DFT results

monoclinic hafnium(IV) oxide [P2_1/c, No. 14], defect pair of substitutional Sc on the Hf site and interstitial H by DFT-HSE06 (remark: shallow levels aren't counted) => highest stable charge state q_max 1 e, lowest stable charge state -2 e